Computed values

AgCdInS3 (Cm)
functional: r²SCAN
unit cell volume (Z = 2): 298.8 Å³
volume per atom: 24.90 Å³

WNi7 (I4/mmm)
functional: r²SCAN
unit cell volume: 177.0 Å³
number of formula units Z: 2

HfZrS4 (P1)
functional: r²SCAN+D3(BJ)
unit cell volume: 538.4 Å³
number of formula units Z: 4
volume per atom: 22.43 Å³

LiYPdSi (lithium yttrium palladium silicide) (F-43m)
functional: MS2
unit cell volume: 265.0 Å³
number of formula units Z: 4